First-principles data

Formula  Symmetry  Theory  Total spin moment [μB per formula unit]
haydeeite (Cu3Mg(OH)6Cl2)  -  SCAN  3.00
GdNiAl2  Cmcm, No. 63  r2SCAN meta-GGA  7.35